First-principles data

| Compound | Symmetry | Case | Theory | Remark | Result |
|---|---|---|---|---|---|
| strontium metavanadate | C2/c | electrons | HSE06 + spin-orbit coupling | - | maximum S²σ/τ at room temperature 14 ×10¹⁰ W/(m K² s); maximum S²σ/τ at 600 K 26 ×10¹⁰ W/(m K² s); maximum S²σ/τ at 900 K 29 ×10¹⁰ W/(m K² s) |
| Be3Mn4Si3O12Se | P-43n | - | DFT (PBEsol) | not the ground state | bulk elastic modulus 122 GPa |
| Sr<sub>2</sub>SiF<sub>8</sub> | C2/m | +3% uniaxial strain along [001] | HSE06 hybrid DFT | - | lowest optical-branch frequency at the BZ center (negative for an imaginary mode) 79.39 1/cm |
| BaB<sub>5</sub>O<sub>7</sub>F<sub>3</sub> | Cmc2<sub>1</sub> | at 300 K | r2SCAN meta-GGA | - | 50% thermal conductivity accumulation frequency 166 1/cm; 90% thermal conductivity accumulation frequency 601 1/cm |
| Sc<sub>2</sub>TaRu<sub>3</sub> | P4/mmm | - | r2SCAN meta-GGA | - | average Bader charge of Sc 1.50 e; average Bader charge of Ta 1.31 e; average Bader charge of Ru -1.44 e |
| Hf<sub>6</sub>RhAl<sub>2</sub> | P-62m | - | r2SCAN meta-GGA | - | atomic volume 19.9 Å3/atom |
| Tl3CaMn2Cl9 | P-3m1 | - | HSE06 hybrid DFT | - | theoretical band gap 4.77 eV |
| Ag<sub>2</sub>FeGeSe<sub>4</sub> | Pmn2<sub>1</sub> | neutral Se vacancy (site 3 of 3), 32-atom cell | r2SCAN meta-GGA | - | net spin magnetisation per cell 0.004 Bohr magnetons; maximum spin magnetic moment on a single atom 3.359 Bohr magnetons |
| BiScO<sub>4</sub> | P2/c | at 300 K | r2SCAN meta-GGA | - | frequency at 50% cumulative lattice thermal conductivity for 100 nm grains 82 1/cm; frequency at 90% cumulative lattice thermal conductivity for 100 nm grains 274 1/cm |
| Fe13Co2 | C2/m | (60-1) surface | r2SCAN meta-GGA | - | surface energy σ 2.56 J/m^2 |
| Sc2IrO6 | P321 | u: 8.0, double counting: following, bands: r2scan, kelvin: 600 | r²SCAN+DMFT at 600 K with U = 8 eV | - | relative DMFT spectral weight of the magnetic ions at the poorer gap edge (taken as 0 for no gap or a gap set by a wide band) 42 % |
| La2ZnPdO6 | P21/c | Al on Zn's site | DD-RSH-CAM | further charges may be stable | ε(0/+) − E<sub>v</sub> 2.45 eV; E<sub>c</sub> − ε(0/+) 1.22 eV |
| MgAl<sub>2</sub>GeAs<sub>4</sub> | I-4 | - | r2SCAN meta-GGA | - | atomic volume 23.7 Å3/atom |
| WMn<sub>2</sub>Pt<sub>9</sub> | P4/mmm | - | r2SCAN meta-GGA | - | bulk elastic modulus 244 GPa |
| Co<sub>6</sub>Ni<sub>5</sub> | P-1 | - | r2SCAN meta-GGA | - | atomic volume 10.6 Å3/atom |
| ScIn<sub>2</sub>GaN<sub>4</sub> | Cm | - | MACE-MPA-0 (machine-learned potential) | - | atomic volume 11.8 Å3/atom |
| Sr2Zn4GaSn3 | P-4m2 | - | r2SCAN meta-GGA | - | real part of the dielectric function at 633 nm 8.3; Im(ε) at 633 nm 22 |
| CoInTiTe<sub>3</sub> | P2<sub>1</sub>/m | - | r²SCAN+rVV10 | - | net spin moment 0.00 μ_B/atom |
| K<sub>2</sub>MgMo<sub>2</sub>O<sub>8</sub>·2H<sub>2</sub>O | P-1 | - | r2SCAN meta-GGA | - | CBM effective mass 3.90 mₑ |
| CrPdP (0001) | P-62m | top layer Pd<sub>3</sub>P<sub>2</sub>, then Cr<sub>3</sub>P | r2SCAN meta-GGA | - | E<sub>vac</sub> − E<sub>F</sub> 4.93 eV |
| Sc<sub>2</sub>Pt<sub>3</sub>Sn | P-3m1 | - | DFT (PBEsol) | - | elastic stiffness coefficient c<sub>33</sub> 208.7 GPa; elastic stiffness coefficient c<sub>44</sub> 15.47 GPa; Poisson's ratio ν<sub>H</sub> in the Hill approximation 0.417; longitudinal sound speed in the polycrystalline material 3.850 km s⁻¹; transverse sound velocity v<sub>t</sub> of the polycrystalline aggregate 1.452 km s⁻¹; Θ<sub>D</sub> (elastic) 189.1 K |
| Al3Ga2As5 | R3m | - | DFT (PBEsol) | - | lowest optical-branch frequency at the BZ center (negative for an imaginary mode) 43.71 1/cm |
| Ba(NO3)Cl | Pnma | (001) surface, ending in O over N, from the bulk band edges | r2SCAN meta-GGA | - | VBM depth below vacuum 7.06 eV |
| cubic cadmium sulfide (110) deposited on AlGaAs<sub>2</sub>(100) [zincblende (110)] | - | - | HSE06 hybrid DFT | not checked against measurements | E<sub>v</sub>(CdS) - E<sub>v</sub>(AlGaAs<sub>2</sub>) -1.34 eV; E<sub>c</sub>(CdS) - E<sub>c</sub>(AlGaAs<sub>2</sub>) -1.00 eV |